ZrO2 with a crystalline ScTiN2 metal gate
functional: r2SCAN with HSE06 band edges
remark: a learned potential made the glass; doubtful
Schottky barrier height for holes: 4.229 eV

Mg0.7Si0.3O1.3/4H-SiC insulator-semiconductor interface
functional: r2SCAN with hybrid band edges
remark: a learned potential made the glass
ΔE_v (barrier for holes): 3.084 eV

Sc3Mo on amorphous HfO2
functional: r2SCAN with HSE06 band edges
remark: a learned potential made the glass; doubtful
Schottky barrier height for holes: 4.535 eV

HfO2 with a crystalline IrRu metal gate, with 7 interfacial O atoms per nm²
functional: r2SCAN with HSE06 band edges
remark: a learned potential made the glass; doubtful
Schottky barrier height for holes: 2.10 eV

HfO2 with a BaNb metal gate
functional: r2SCAN with HSE06 band edges
remark: a learned potential made the glass; doubtful
Schottky barrier height for holes: 4.627 eV

ZrO2 with a Pt3Au metal gate
functional: r2SCAN with HSE06 band edges
remark: a learned potential made the glass; doubtful
Schottky barrier height for holes: 2.893 eV

SiO2 with a Ta3Mg metal gate
functional: r2SCAN with HSE06 band edges
remark: a learned potential made the glass; doubtful
Schottky barrier height for holes: 5.665 eV

ZrO2 with a largely disordered Zr3Au metal gate, with 4.5 interfacial O atoms per nm²
functional: r2SCAN with HSE06 band edges
remark: a learned potential made the glass; doubtful
Schottky barrier height for holes: 4.311 eV

Ta0.7Ga0.3O2.2/GaN insulator-semiconductor interface
functional: r2SCAN with hybrid band edges
remark: a learned potential made the glass
ΔE_v (barrier for holes): 1.371 eV

Rh3Ti on amorphous ZrO2
functional: r2SCAN with HSE06 band edges
remark: a learned potential made the glass; doubtful
Schottky barrier height for holes: 3.389 eV

Si0.8In0.2O1.16N0.5/4H-SiC insulator-semiconductor interface
functional: r2SCAN with hybrid band edges
remark: a learned potential made the glass
ΔE_v (barrier for holes): 1.432 eV

HfSiO4 with a BePt metal gate
functional: r2SCAN with HSE06 band edges
remark: a learned potential made the glass; doubtful
Schottky barrier height for holes: 4.295 eV

crystalline CuRu on amorphous HfSiO4 with 7 O/nm² between them
functional: r2SCAN with HSE06 band edges
remark: a learned potential made the glass; doubtful
Schottky barrier height for holes: 2.784 eV

NbAs (001) contact on PbS (100)
functional: r2SCAN+rVV10 with HSE06 band edges
remark: this method failed a lab check: a barrier's change between two metals on one substrate
Schottky barrier height for holes: 0.0227 eV

Al2O3 with a Cd3Zn metal gate
functional: r2SCAN with HSE06 band edges
remark: a learned potential made the glass; doubtful
Schottky barrier height for holes: 4.639 eV

HfSiO4 with a Zr3Mn metal gate
functional: r2SCAN with HSE06 band edges
remark: a learned potential made the glass; doubtful
Schottky barrier height for holes: 4.976 eV